Computed values

* PdAu [Imma, #74]: EAM (force field) cell volume V 253.4 Å³, number of atoms in the cell 16
* CrFeB2 [I41md, #109]: SevenNet-l3i5 (machine-learned potential) cell volume 132.5 Å³, number of formula units Z 4
* GeSnO4 [P21/c]: PBE volume of the unit cell 133.3 Å³, number of formula units Z 2
* Ba3Zr2O7 [I4/mmm, #139]: r²SCAN unit cell volume 386.4 Å³, number of atoms in the cell 24, volume per atom 16.10 Å³